First-principles data

According to r²SCAN, Mg2PH (R-3m) has an electron band mass of 0.43 m_0.

According to r²SCAN, Pd5Bi2Sb2 (C2/m) has a theoretical band-gap energy of 0.00 eV.

At the r²SCAN level, Cu3Ag (P21/m) shows an unscreened Drude plasma energy of 8.07 eV, a plasmonic figure of merit −ε′/ε″ at 633 nm of 1.5, a solar absorptance of an opaque sample of 19 %, a light transmittance τ_v of a 10 nm layer of 40 %, a width of the photon-energy range with hyperbolic dispersion of 0.00 eV and a mean ε2 over 800–2500 nm (interband only, no Drude term) of 14.

At the r2SCAN+U+rVV10 level, CaPbMnBr6 (P-31c) shows an ab-plane hole mass of 2.3 m_0 and an effective hole mass along the crystallographic c axis of 7.1 m_0.

At the r²SCAN level, Al_i in amorphous aluminum-oxygen (40 at.% Al and 60 at.% O) (mean over sites) (remark: the same calculation in HSE06 failed its lab check; a learned potential made the glass) shows a transition level ε(3+/2+) measured from the VBM of 2.82 eV, a transition level ε(2+/+) measured from the VBM of 2.59 eV and a transition level ε(3+/+) measured from the VBM of 2.71 eV.

According to HSE06, BaAgAuSiTe4 (C2) has a theoretical band-gap energy of 0.43 eV.

According to r²SCAN, cesium cadmium nitrite (R3) has an incompressibility of 35 GPa.

At the r²SCAN level, Mn2AlSi (I4/mmm) shows an ε_2 at 3 eV excluding the intraband (Drude) term of 16 and an ε_2 at 5 eV excluding the intraband (Drude) term of 7.7.

According to r²SCAN, SrAuSn (P-6m2) has an ε_2 at 0.5 eV excluding the intraband (Drude) term of 10, an ε_2 at 0.75 eV excluding the intraband (Drude) term of 9.0, an ε_2 at 1 eV excluding the intraband (Drude) term of 13, an ε_2 at 1.25 eV excluding the intraband (Drude) term of 12, an ε_2 at 1.5 eV excluding the intraband (Drude) term of 7.6 and an ε_2 at 2 eV excluding the intraband (Drude) term of 20.

According to r²SCAN, the (10-11) surface plane of rhodium (P63/mmc) (top layer a half-occupied layer of Rh, then Rh and Rh) has a work function Φ of 4.99 eV. As measured, Rh (fcc, Fm-3m) has a work function of 4.98 eV (298 K).

According to r²SCAN, Sr2PtZn3Ga4 (P-4m2) has a NN Pt–Ga separation of 2.54 Å, a NN Zn–Ga separation of 2.54 Å and a NN Sr–Zn separation of 3.32 Å.

At the r2SCAN+U level, Y2CoTiO6 (P21/c) (at 600 K) shows an upper cut-off frequency enclosing 50% of the integrated spectral thermal conductivity κ(ω) for 100 nm grains of 76 cm^-1 and an upper cut-off frequency enclosing 90% of the integrated spectral thermal conductivity κ(ω) for 100 nm grains of 270 cm^-1.

According to r²SCAN, Hf4C2BiAs (P-6m2) has an EFG V_zz (C) of 0.15 ×10²¹ V/m², an asymmetry parameter η of the C EFG tensor of 0.00, an EFG V_zz (Bi) of -49.7 ×10²¹ V/m², an asymmetry parameter η of the Bi EFG tensor of 0.00, a Bi quadrupolar coupling magnitude of 508 MHz and a Bi NQR frequency ν_NQR (highest line) of 84.6 MHz.

At the r2SCAN+rVV10 level, BiXeF7 (P21/c) shows an average Bader charge of Bi of 3.00 e, an average Bader charge of Xe of 1.32 e and an average Bader charge of F of -0.62 e.

At the PBEsol level, SrZn2BeO4 (I-42m) (temperature: 300, grain: 20) shows a κ_L in the highest-conductivity direction (BTE, PBEsol, 300 K) of 7.63 W/(m·K), a κ_l,avg (300 K, isotopically pure, BTE, PBEsol) of 6.75 W/(m·K), a 4ph share of the total scattering rate of heat-carrying phonons in a PBEsol phonon BTE calculation at 300 K of 8.3 %, a MFP above which phonons contribute half of κ_L at 300 K from the Boltzmann transport equation with PBEsol of 32.3 nm, a κ_lat (a axis, 300 K, PBEsol BTE) of 7.63 W/(m·K) and a lattice thermal conductivity along the b axis at 300 K from the Boltzmann transport equation with PBEsol of 7.63 W/(m·K).

According to PET-OMat corrected by r2SCAN, by classical dynamics, GdGaO3 (Pnma) has a mean linear thermal expansion coefficient from 300 to 1200 K by molecular dynamics with a DFT-corrected potential of 11.6 ppm/°C.